r2SCAN predicts that TaV$_5$Ga$_6$ (P2/m, monoclinic) has a unit cell volume of 175.9 Å³ and a number of atoms in the cell of 12.
PBEsol predicts that MgZnSi (F-43m) has a cell volume V (12 atoms) of 210.5 Å³ and a volume per atom of 17.54 Å³.
r2SCAN predicts that BaSr (Imma) has a unit cell volume of 488.2 Å³ and a number of formula units Z of 4.
BEEF-vdW gives InBPSb (P3m1) a volume of the unit cell (Z = 1) of 90.16 Å³.
r2SCAN predicts that Al$_5$As$_3$Sb$_2$ (I$\bar{4}$m2, tetragonal) has a cell volume V of 507.6 Å³ and a number of formula units Z of 2.
PBEsol gives SrCaHfSnO$_6$ (I$\bar{4}$, tetragonal) a volume of the conventional unit cell (20 atoms) of 259.6 Å³.
r2SCAN+rVV10 gives Ba$_2$Ru$_2$HgAs$_2$ (P2$_1$/m, monoclinic) a volume of the unit cell (14 atoms) of 365.3 Å³.
PET-OMat-S (machine-learned potential) predicts that IrCoGeSi (Pmn21) (remark: doubtful: it relaxed to a cell whose proportions differ from the given one's by over 8%) has a volume of the conventional unit cell of 112.7 Å³, a number of formula units Z of 2 and a volume per atom of 14.09 Å³.
MACE-MPA-0 (machine-learned potential) gives VH$_4$O$_2$Cl$_2$ (C2/m, monoclinic) (remark: not the ground state; doubtful: it relaxed to a cell whose proportions differ from the given one's by over 8%) a conventional cell volume (Z = 2) of 248.3 Å³ and a volume per atom of 13.79 Å³.
r2SCAN gives AcSeCl (F$\bar{4}$3m, cubic) a conventional cell volume of 378.7 Å³ and a number of formula units Z of 4.
r2SCAN predicts that CaMg8Cu4 (I4/mmm) has a conventional cell volume (Z = 2) of 487.8 Å³.
r2SCANh predicts that Ca$_2$NbO$_4$ (Pbam, orthorhombic) has a cell volume of 179.3 Å³ and a number of atoms in the cell of 14.